compound  space group  method  formation energy [eV per atom]
cubic K₃TlS₂  #224  r²SCAN  -1.0
MnThBr6  R3  r2SCAN+U+rVV10  -1.7
cubic ScZrCoNi  #216  PBE  -0.4
trigonal Fr₆PtS₂  #164  r2SCAN+rVV10  -0.8
monoclinic RbS₂  #5  r2SCAN+rVV10  -0.8
trigonal CsPt₂O₃  #164  r2SCAN+rVV10  -0.9
triclinic H₅P₃O₁₀  #1  r²SCAN  -1.7
CoSeO3·H2O  P-1  r2SCAN+U  -1.1
cubic neptunium dodecaboride (NpB₁₂)  #225  r²SCAN  -0.3
trigonal NaGa₂Al₂  #164  r²SCAN  0.1
c-silicon  -  r²SCAN  0.0
tetragonal Sr₂MnSbO₆  #87  PBE  -2.2